Simulation summary

tetragonal Cu1 Ta5 W4 (P4/mmm) | GGA-PBEsol | unit cell volume (Z = 1) 161.8 Å³
orthorhombic Bi2 Co2 Sc1 Ta1 (Pmn2_1) | r²SCAN | unit cell volume (Z = 2) 227.3 Å³
TaC (P63/mmc) | LDA | unit cell volume 50.59 Å³ | number of formula units Z 2
cubic Na1 Nb1 O6 Pb1 Sr1 (F-43m) | MACE-MPA-0 (machine-learned potential) | unit cell volume (40 atoms) 575.0 Å³
colquiriite-type lithium strontium aluminum fluoride | vdW-DF3-opt2 | unit cell volume 229.9 Å³ | number of formula units Z 2
BiSbS3 (R3m) | PET-OMat-S+D3(BJ) (machine-learned potential) | unit cell volume (hexagonal axes, Z = 3) 370.1 Å³
orthorhombic Ba4 O10 Ti3 (Cmce) | GGA-PBEsol | unit cell volume 922.8 Å³ | number of formula units Z 4
ZrSnO4 (P21/c) | r²SCAN | unit cell volume (12 atoms) 150.5 Å³